DFT results

r2SCAN run on orthorhombic La5Ir2Pt2 in #64 finished: wavelength of the reflectance dip = 410 nm, reflectance at the dip = 47 %
PBEsol run on 2H-SrNiO3, -3% axial strain in the [1-100] direction finished: computed smallest valence-to-conduction band gap at the same k-point = 1.219 eV
WC run on cubic NbW2Mo(110) surface in #216, film 11.2 angstroms in thickness (remark: doubtful) finished: density of states within about 0.2 eV of the Fermi energy = 0.676 states/eV per atom
r²SCAN+U run on monoclinic Zn2WO4 in #15 finished: B = 82.3 GPa
r2SCAN run on hexagonal Ba5Ga3Al2Sn in #187 finished: unscreened free-carrier plasma energy ħω_p = 1.85 eV, smallest principal Drude plasma energy ħω_p = 1.48 eV, lowest bulk plasmon energy = 10.31 eV, solar absorptance α_s (opaque) = 49 %, T_vis of a 10 nm film = 26 %, bandwidth of hyperbolic dispersion = 0.00 eV
r2SCAN run on monoclinic YAg2Au8 in #12 finished: ω_p = 4.85 eV, v_F,rms = 7.79 ×10⁵ m/s, interconnect figure of merit ρλ = 17.5 ×10⁻¹⁶ Ω m², minimum plasma frequency = 4.51 eV, highest plasma frequency ω_p in any direction = 5.14 eV, ρ_0λ along the best axis = 15.6 ×10⁻¹⁶ Ω m²
r²SCAN+U run on CuMgP4O12 in C2/c finished: mean Bader effective charge Q_B of Cu = 1.41 e, mean Bader effective charge Q_B of Mg = 1.80 e, mean Bader effective charge Q_B of P = 3.89 e, mean Bader effective charge Q_B of O = -1.56 e
r2SCAN run on Ni14RhPt in Amm2 finished: size of the spin moment per rhodium atom with spin-orbit interaction included = 0.61 Bohr magnetons, size of the spin moment per platinum atom with spin-orbit interaction included = 0.28 Bohr magnetons, total spin magnetization with SOC = 11.47 μB per formula unit
r2SCAN run on orthorhombic NaScB14 in #74 finished: Bader volume averaged over Na sites = 7.7 Å^3, Bader volume averaged over Sc sites = 8.4 Å^3, Bader volume averaged over B sites = 8.2 Å^3
r2SCAN run on tetragonal Ni6GeSb in #123 finished: magnitude of C_Q(Sb) = 41.1 MHz, highest-frequency Sb NQR line = 12.3 MHz
r2SCAN run on tetragonal Co2B in #140, dilute vanadium at the cobalt position (remark: with a chemical potential of 0.0 eV for the replaced atom) finished: impurity solution energy relative to its pure element = -0.44 eV
r²SCAN+rVV10 run on SrO(100)/hexagonal CuI(11-20) interface finished: ideal work of separation = 0.557 J/m², shortest interatomic distance across the interface = 1.94 Å, interface dipole = -2.26 eV
r2SCAN run on orthorhombic Y12Co5Sn in #71 finished: average volume per atom = 24.8 Å3/atom
r²SCAN with HSE06 band edges run on rhombohedral Ba2Mg(BO3)2 in #166, H_i, under the most favorable growth conditions for the defect finished: defect formation energy at mid-gap = 2.18 eV
PBEsol run on monoclinic HfPd in #11 (remark: doubtful: it relaxed to a cell whose proportions differ from the given one's by over 8%) finished: average volume per atom = 18.1 Å3/atom
r²SCAN+rVV10 run on tetragonal LaSnSb2 in #129 finished: EFG tensor eigenvalue V_zz for La = 8.69 ×10²¹ V/m², EFG asymmetry parameter η at the La site = 0.00, magnitude of C_Q(La) = 43.3 MHz, highest-frequency La NQR line = 9.28 MHz, EFG tensor eigenvalue V_zz for Sn = 7.78 ×10²¹ V/m², EFG asymmetry parameter η at the Sn site = 0.00
r²SCAN+U run on monoclinic TlSr3NiO6 in #15 finished: magnetization M = 0.09 μ_B/atom
r2SCAN run on rhombohedral MgRh2IrO6 in #146, at a temperature of 600 K finished: median free path of the heat carriers = 39 nm, median velocity of the phonons responsible for heat conduction = 3.4 km s⁻¹, median heat-carrier lifetime = 11 ps
PBEsol run on rhombohedral CsLaO2 in #160 finished: bulk elastic modulus = 68 GPa
SevenNet-l3i5 (machine-learned potential) run on orthorhombic HfCoZn in #63, -0.75% axial strain in the [100] direction finished: wavenumber of the lowest-lying optical phonon at the Brillouin zone centre (negative if imaginary) = 89.14 cm⁻¹
r²SCAN+rVV10 run on monoclinic C6H6Cl2FeN2S2(100) surface in #15, outermost layer H, subsurface C finished: computed surface band gap = 1.07 eV
r2SCAN run on orthorhombic MnFe2Pt5 in #65 finished: Mn 3d PDOS per atom integrated over occupied states = 5.5, mean energy of the filled manganese 3d states measured from the Fermi level = -3.18 eV, Fe 3d PDOS per atom integrated over occupied states = 6.4, mean energy of the filled iron 3d states measured from the Fermi level = -4.10 eV, Pt 5d PDOS per atom integrated over occupied states = 9.0, mean energy of the filled platinum 5d states measured from the Fermi level = -3.74 eV
r2SCAN run on monoclinic ScAsS in #11, temperature: 300 finished: four-phonon scattering fraction for heat-carrying modes at room temperature from the Boltzmann transport equation with r2SCAN = 12.9 %, Λ_50 at room temperature (phonon BTE, r2SCAN) = 14.9 nm
r2SCAN run on tetragonal ScVCu4Al2 in #141 finished: largest on-site spin moment (sphere-integrated) = 1.74 Bohr magnetons
r2SCAN run on orthorhombic Tb2S3 in #62, at a temperature of 300 K finished: third-order anharmonic force in classically sampled thermal configurations as a percent of the harmonic force = 16, Γ_4ph as a percentage of Γ_total for heat-carrying phonons = 6, 100 × κ_C/(κ_P + κ_C) = 9
HSE06 + SOC run on rhombohedral CdZnTeSe in #160 finished: intrinsic a-axis thermopower at 900 K = -362 μV K⁻¹, thermopower S (undoped, c direction, 900 K) = -713 μV K⁻¹
r2SCAN run on triclinic Rh2Ga13 in #2 finished: d_NN(Rh–Ga) = 2.46 Å, d_NN(Ga–Ga) = 2.55 Å
r²SCAN+rVV10 run on triclinic UH12C8O6 in #2 finished: rms atomic displacement of uranium per Cartesian direction at 0 K = 0.033 Å, rms atomic displacement of hydrogen per Cartesian direction at 0 K = 0.139 Å, rms atomic displacement of carbon per Cartesian direction at 0 K = 0.065 Å, rms atomic displacement of oxygen per Cartesian direction at 0 K = 0.070 Å
r2SCAN run on RbAl(SO4)2 in P-3m1 finished: mass density = 2.93 g/cc
SOGGA run on rhombohedral Nb6Zn7 in #166, W_Nb (15-fold site), substitution level 1/24 (remark: doubtful: it includes the strain energy of another functional's geometry) finished: energy of substitution = 0.60 eV
r²SCAN+U run on cubic Cs2NaPuBr6 in #225 finished: magnetic polarization J = 0.15 T
r2SCAN run on orthorhombic Ca3YS4 in #65 finished: bulk elastic modulus = 70 GPa